Calculations on MgCd4S2Se3 (space group R3m) with HSE06 yield a conventional cell volume (hexagonal axes) of 809.9 Å³ and a number of formula units Z of 3.

Calculations on tetragonal bismuth oxyselenide (space group #139) with PBE+D3 yield a conventional cell volume (Z = 2) of 186.3 Å³.

With MACE-MPA-0 (machine-learned potential), we obtain for hexagonal U$_2$Fe$_3$Si (space group #194) a conventional cell volume of 170.1 Å³, a number of atoms in the cell of 12 and a volume per atom of 14.17 Å³.

With r2SCAN, we obtain for rhombohedral CaMg$_4$Zn$_2$ (space group #166) a conventional cell volume (hexagonal axes, Z = 3) of 468.7 Å³.